Computed values

Within r²SCAN, Ta₃WRu₂ (space group Imma) is found to have an elastic stiffness C44 of 106 GPa, an elastic stiffness C55 of 137 GPa and an elastic stiffness C66 of 110 GPa.